Zr3S4Se2 (P3m1) by r2SCAN+D3(BJ) → volume of the unit cell (Z = 1) 212.9 Å³
cubic Li3Bi (Fm-3m) by DFT-PBEsol → unit cell volume 293.5 Å³, number of formula units Z 4
Cr6Al2GaC3 (C2/m) by DFT (r2SCAN) (remark: doubtful) → volume of the conventional unit cell 269.4 Å³, number of formula units Z 2
FeCrB7C (Pm) by DFT-PBEsol → unit cell volume (Z = 1) 70.32 Å³, volume per atom 7.032 Å³
Ca2AuB (R3m) by DFT-PBEsol → conventional cell volume (hexagonal axes) 295.2 Å³, number of atoms in the cell 12, volume per atom 24.60 Å³
KInAs (C2/m) by DFT-PBEsol → cell volume V 366.1 Å³, number of atoms in the cell 12
TiHf2NbO8 (P2) by DFT-PBEsol → volume of the conventional unit cell (12 atoms) 156.1 Å³
ScAgSn (P-6m2) by hybrid DFT (HSE06) → conventional cell volume 63.03 Å³, number of atoms in the cell 3, volume per atom 21.01 Å³
Cs2Rb2RhO4 (Cm) by DFT-PBEsol → volume of the unit cell 403.8 Å³, number of atoms in the cell 18
Nd2CuO4 (I4/mmm) by DFT-PBEsol → unit cell volume (14 atoms) 177.9 Å³
Ba2TiPbO6 (P4/mmm) by DFT-PBE → volume of the unit cell (Z = 1) 147.9 Å³, volume per atom 14.79 Å³
CuSc3GeS7 (R-3) by DFT (r2SCAN) → unit cell volume (hexagonal axes) 1521 Å³, number of atoms in the cell 72, volume per atom 21.13 Å³
In4B3As7 (R3m) by DFT (r2SCAN) → unit-cell volume (hexagonal axes) 923.8 Å³, number of formula units Z 3, volume per atom 21.99 Å³
Ti6InGaN2 (Fm-3m) by HISS → cell volume (40 atoms) 553.3 Å³, volume per atom 13.83 Å³
Pd3AuBi6Sb2 (R-3) by SevenNet-0 (machine-learned potential) → unit-cell volume (hexagonal axes, Z = 3) 952.2 Å³
Mg5Ag6 (Immm) by DFT (r2SCAN) → volume of the unit cell (22 atoms) 411.6 Å³
HfZr2Ni3PdAs4 (Pm) by DFT (r2SCAN) → cell volume (Z = 1) 183.3 Å³, volume per atom 16.66 Å³
Hf6ZrNbN8 (C2) by PET-OMat-S (machine-learned potential) → unit cell volume (Z = 2) 372.9 Å³
Pb2Si2CGe3 (Cmm2) by DFT (r2SCAN) → unit cell volume 366.0 Å³, number of atoms in the cell 16, volume per atom 22.88 Å³
Sc4Al3GaO12 (P-1) by DFT (r2SCAN) → unit cell volume (20 atoms) 189.3 Å³
WMo (Cmmm) by PET-OMat-S (machine-learned potential) → unit cell volume 191.8 Å³, number of atoms in the cell 12
SrSnTe2 (P-3m1) by DFT (r2SCAN) → unit cell volume 421.9 Å³, number of formula units Z 3
TiCu2Si (P4/mmm) by vdW-DF-cx → unit cell volume (Z = 1) 51.53 Å³
BaMgSO (Cmcm) by DFT-PBEsol → conventional cell volume (Z = 4) 317.4 Å³